Computed values

When Ca4Sb2S [No. 122] is calculated with r²SCAN+rVV10, the enthalpy of formation is -1.5 eV atom⁻¹. When HfTiAuN [Cmcm] is calculated with r2SCAN, the mean atomic volume is 14 Å³/atom. When Y2PtAg [Amm2] is calculated with HSE06, the lowest optical phonon frequency at Γ (imaginary shown as negative) is 76.34 cm^-1. When PdRuSi2 [No. 225] (on the lattice of RuPdGa2) is calculated with SCAN, the theoretical bandgap energy is 0.0 eV. We ran mBEEF on ZnAg2BaSi [No. 44] and found that its theoretical bandgap energy is 0.0 eV. We ran HSE06 on TlRb3O2 [No. 59] and found that its theoretical bandgap energy is 1.6 eV. We ran r²SCAN with HSE06 band edges on F on S's site in marcasite FeS2 [Pnnm] and found that its charge-state transition level (0/+) referenced to the VBM is 0.77 eV, its charge-state transition level (0/+) under the CBM is 1.47 eV, its charge-state transition level (−/0) referenced to the VBM is 1.39 eV and its charge-state transition level (−/0) under the CBM is 0.85 eV. We ran r²SCAN and HSE06 on Y15GdO24 [No. 5] and found that its highest longitudinal piezoelectric constant e is 0.02 C/m2, its maximum d_33 over all directions is 0.1 pC/N, its highest shear-mode piezoelectric charge coefficient is 0.1 pC/N, its hydrostatic d coefficient magnitude is 0.1 pC/N, its largest longitudinal piezoelectric voltage constant is 0.8 mV m/N and its largest squared electromechanical coupling coefficient for thickness vibration is 0.0 %. We ran PBEsol+D3 on Ga2SiTe [No. 122] (-1% uniaxial strain along [001]) and found that its total energy per atom referenced to zero strain is 0.500 meV per atom and its σ (uniaxial, tension positive) is -0.611 GPa. When Ir4Ba2Si5 [No. 63] is calculated with r2SCAN, the mean atomic volume is 19 Å³/atom. When Na3BiPu2Se6 [C2/m] is calculated with r²SCAN+rVV10, the mean atomic volume is 26 Å³/atom. When melt-quenched amorphous HfO2-Al2O3 (molar ratio 89.5:10.5) is calculated with r²SCAN+rVV10 (remark: a learned potential made the glass), the harmonic lattice specific heat C_V at 100 K is 0.119 J/(g K), the harmonic lattice specific heat C_V at 150 K is 0.180 J/(g K), the harmonic lattice specific heat C_V at 200 K is 0.230 J/(g K), the harmonic lattice specific heat C_V at 250 K is 0.268 J/(g K), the harmonic lattice specific heat C_V at 300 K is 0.296 J/(g K) and the harmonic lattice specific heat C_V at 400 K is 0.333 J/(g K). We ran r²SCAN with HSE06 band edges on the point defect Li(Zn) in ZnMgSeS [No. 156] (in the growth that favours it most) and found that its energy of defect formation with the Fermi level at the gap centre is 0.00 eV. When BiC3N3H6S6 [No. 2] is calculated with r²SCAN+rVV10, the E above hull is 88 meV per atom, the E_coh is 3.97 eV atom⁻¹, the ρ is 2.81 g cm⁻³ and the formation energy E_f calculated with spin–orbit coupling (SOC) is -0.134 eV atom⁻¹. When the WNiO4 (001) surface [No. 14] (10.0 Å film) is calculated with HSEsol, the net spin moment is 0.3 μB/atom. We ran r2SCAN on AlB3P2Bi2 [No. 35] and found that its lowest optical phonon frequency at Γ (imaginary shown as negative) is -115.2 cm^-1.